Calculated properties

compound; space group; system; theory; remark; result; experimental value
tetragonal CaSO₄; I4₁/amd; -; PET-OMAD-S (machine-learned potential); -; standard entropy at 298.15 K 103.62 J/(mol K); CaSO4 (anhydrite (insoluble), Cmcm): standard entropy = 25.5 cal/(mol K) (298 K)
cubic GaRh₂Se₄; Fd3̄m; -; r²SCAN; -; "ΔE_hull 48 meV/atom; atomisation energy per atom 3.94 eV atom⁻¹; electronic DOS g(E_F) 0.18 per eV per atom; bare Sommerfeld coefficient 3.01 mJ/(mol K²); ρ_calc 6.60 g/cm^3"; -
orthorhombic Ir₃Fe; Cmcm; (001) in-plane biaxial strain of -1%; PBEsol+DMFT; -; electronic specific heat coefficient 16.732 mJ/(mol K²); -
rhombohedral Cs₂MgZn₃F₁₂; R3̄m; -; r²SCAN; -; "ΔE_hull 5 meV/atom; atomisation energy per atom 3.67 eV atom⁻¹; electronic DOS g(E_F) 0.27 per eV per atom; bare Sommerfeld coefficient 11.5 mJ/(mol K²); ρ_calc 4.35 g/cm^3"; -
Ag2Nb4O11; Cc; -; r²SCAN; -; "vibrational contribution to the entropy at 50 K 48 J/(mol K); vibrational contribution to the entropy at 100 K 124 J/(mol K); vibrational contribution to the entropy at 200 K 272 J/(mol K); vibrational contribution to the entropy at 298 K 393 J/(mol K); vibrational contribution to the entropy at 600 K 649 J/(mol K); vibrational contribution to the entropy at 1000 K 857 J/(mol K)"; -
face-centered cubic Ag; -; -; r²SCAN; -; "constant-volume heat capacity (Cv, 50 K) 12.4 J/(mol K); constant-volume heat capacity (Cv, 100 K) 20.4 J/(mol K); constant-volume heat capacity (Cv, 200 K) 23.7 J/(mol K); constant-volume heat capacity (Cv, 298 K) 24.4 J/(mol K); constant-volume heat capacity (Cv, 600 K) 24.8 J/(mol K); constant-volume heat capacity (Cv, 1000 K) 24.9 J/(mol K)"; heat capacity = 25.35 J/(mol K) (fcc, 298 K)
cubic Zr₄Co₂N; Fd3̄m; -; r²SCAN; -; "ΔE_hull 55 meV/atom; atomisation energy per atom 6.01 eV atom⁻¹; electronic DOS g(E_F) 0.52 per eV per atom; bare Sommerfeld coefficient 8.61 mJ/(mol K²); ρ_calc 7.33 g/cm^3"; -
melt-quenched amorphous Ge₂₀Te₃₀Se₂₅S₂₅; -; -; r2SCAN+rVV10; a learned potential made the glass; "S_vib at room temperature 4.88 k_B per atom; zero-point energy 29.6 meV/atom"; -
rhombohedral BaCa₂MgIn₄; R3̄m; -; r²SCAN; -; "ΔE_hull 103 meV/atom; atomisation energy per atom 2.64 eV atom⁻¹; electronic DOS g(E_F) 0.33 per eV per atom; bare Sommerfeld coefficient 6.32 mJ/(mol K²); ρ_calc 4.63 g/cm^3"; -
orthorhombic CrB; -; -; PBEsol; -; "frequency of the lowest Γ-point optical mode (negative values denote imaginary frequencies) 284.7 cm^-1; orientation-averaged linear thermal expansion coefficient α_L(300 K) 5.493 10⁻⁶/K; average Grüneisen parameter at room temperature 1.512; isobaric heat capacity at room temperature 34.50 J/(mol K); standard entropy at 298.15 K 26.36 J/(mol K)"; linear thermal expansion coefficient = 12.3 10⁻⁶/K (300 to 1300 K), heat capacity = 35.84 J/(mol K) (298.16 K), standard entropy = 24.1 J/(mol K) (298 K)
orthorhombic Zr₂CuC; Cmcm; -; r²SCAN; -; "ΔE_hull 46 meV/atom; atomisation energy per atom 6.30 eV atom⁻¹; electronic DOS g(E_F) 0.60 per eV per atom; bare Sommerfeld coefficient 5.68 mJ/(mol K²); ρ_calc 6.88 g/cm^3"; -
orthorhombic NbW; Cmmm; -; PBEsol; -; "frequency of the lowest Γ-point optical mode (negative values denote imaginary frequencies) 169.9 cm^-1; orientation-averaged linear thermal expansion coefficient α_L(300 K) 5.406 10⁻⁶/K; average Grüneisen parameter at room temperature 1.704; isobaric heat capacity at room temperature 48.10 J/(mol K); standard entropy at 298.15 K 63.02 J/(mol K)"; -
triclinic Li₂PaWO₆; P1̄; -; r²SCAN; -; "ΔE_hull 103 meV/atom; atomisation energy per atom 6.24 eV atom⁻¹; electronic DOS g(E_F) 0.05 per eV per atom; bare Sommerfeld coefficient 1.3 mJ/(mol K²); ρ_calc 7.43 g/cm^3; ΔE_f with SOC -2.796 eV atom⁻¹"; -
IrCd2; Fm-3m; -; PBEsol; -; "frequency of the lowest Γ-point optical mode (negative values denote imaginary frequencies) 138.2 cm^-1; orientation-averaged linear thermal expansion coefficient α_L(300 K) 9.975 10⁻⁶/K; average Grüneisen parameter at room temperature 1.664; isobaric heat capacity at room temperature 74.76 J/(mol K); standard entropy at 298.15 K 129.42 J/(mol K)"; -
melt-quenched amorphous (Al₂O₃)₀.₆₆₇(MgO)₀.₂₃₃(ZrO₂)₀.₁; -; -; r2SCAN+rVV10; a learned potential made the glass; "S_vib at room temperature 1.66 k_B per atom; zero-point energy 87.7 meV/atom"; -
hexagonal MgTiB₄; P6/mmm; -; r²SCAN; -; "ΔE_hull 24 meV/atom; atomisation energy per atom 5.82 eV atom⁻¹; electronic DOS g(E_F) 0.13 per eV per atom; bare Sommerfeld coefficient 1.86 mJ/(mol K²); ρ_calc 3.52 g/cm^3"; -